Q: What does DFT (r2SCAN) give for Ba2Ga5Sn3 (space group P-4m2, #115)?
A: The C11 is 56.2 GPa, the C12 is 56.5 GPa, the C13 is 26.7 GPa, the C33 is 78.2 GPa, the C44 is 29.4 GPa and the C66 is 20.3 GPa.

Task: estimate the DFT (r2SCAN) result for HfCuGa (space group P63/mmc, #194).
Answer: real part of the dielectric function at 633 nm -0.34 and imaginary part of the dielectric function at 633 nm 16

Q: What does DFT (r2SCAN) give for Ag6Si2O7 (space group P21, #4)?
A: The electron effective mass along b is 0.52 m0, the electron effective mass in a direction tilted 18 degrees from the perpendicular to the ab plane is 0.53 m0 and the electron effective mass at 18° from the a axis is 0.80 m0.

Task: estimate the r2SCAN+rVV10 result for Cs2NiWS4 (space group Fddd).
Answer: modulus of the sulfur nuclear quadrupole coupling e²Qq/h 4.94 MHz and highest ν_NQR(S) 2.57 MHz

Task: estimate the DFT (r2SCAN) result for HfCoAl2 (space group Cmcm).
Answer: minimum Co–Al interatomic distance 2.40 Å and minimum Hf–Co interatomic distance 2.59 Å

Task: estimate the hybrid DFT (HSE06) result for LaAgW2O8 (space group I-4, #82) (uniaxial strain ∥ [110]: +1.5%).
Answer: calculated energy gap 4.74 eV

Task: estimate the hybrid DFT (HSE06) result for La2TeSeH2 (space group P-6m2, #187) (keeping the Lu2TeSeH2 lattice).
Answer: calculated smallest direct gap 2.294 eV

Q: What does r2SCAN and r2SCAN+rVV10 give for ZnGa2TeSe3 (space group P1, #1) (remark: signs depend on the cell's orientation)?
A: The r42 is 0.74 pm/V, the r31 is 0.58 pm/V, the r51 is -0.51 pm/V, the r32 is -0.45 pm/V, the r43 is -0.41 pm/V and the r33 is 0.31 pm/V.

Task: estimate the DFT (r2SCAN) result for BaSr3Zn3 (space group R-3m, #166).
Answer: D(EF) 0.86 per eV per atom

Q: What does r2SCAN+rVV10 give for a Cr2AlC(0001) [P63/mmc]/ZnSiO3(100) [C2/c] stack?
A: The shortest film–substrate distance is 2.01 Å and the interface dipole is 1.39 eV.

Q: What does GFN1-xTB (tight binding) give for Si2C3 (space group C2/m, #12) (uniaxial strain ∥ [100]: -1%)?
A: The calculated energy gap is 1.31 eV.

Q: What does DFT (r2SCAN) give for SrCa2HgF8 (space group Pmmm, #47)?
A: The electron effective mass m* is 0.90 m0.

Task: estimate the DFT (r2SCAN) result for CaRh2Zn3 (space group P6/mmm).
Answer: rhodium 4d occupation number per atom 8.9, Rh 4d-band center vs. EF (occupied states) -2.03 eV, zinc 3d occupation number per atom 10 and Zn 3d-band center vs. EF (occupied states) -7.14 eV

Q: What does r2SCAN+SOC give for holes in fluorite-type BaCl2?
A: The thermopower at 600 K for a doping level of 1e+18 cm⁻³ is 842 uV/K, the thermopower at 600 K for a doping level of 1e+19 cm⁻³ is 643 uV/K, the thermopower at 600 K for a doping level of 1e+20 cm⁻³ is 446 uV/K and the thermopower at 600 K for a doping level of 1e+21 cm⁻³ is 254 uV/K.

Q: What does DFT (r2SCAN) give for a dilute Pd solute in γ-Nb5Si3 (remark: it replaces Nb)?
A: The E_sol at the solubility limit is 0.73 eV and the volume difference relative to the pure host is -2.7 Å³ per solute atom.

Task: estimate the DFT (r2SCAN) result for SrRh6Se8 (space group R-3, #148).
Answer: C_abs/V of a small sphere in water (400–700 nm) 18 μm²/μm³ and C_abs/V of a small sphere in water (700–1350 nm) 5.5 μm²/μm³